amorphous Ca₇₀Zr₂₀Mg₅P₅ by DFT (r2SCAN) (remark: a learned potential made the glass; the alloy has partly unmixed) -> vibrational entropy at room temperature 4.91 k_B per atom, vibrational zero-point energy 23.6 meV atom⁻¹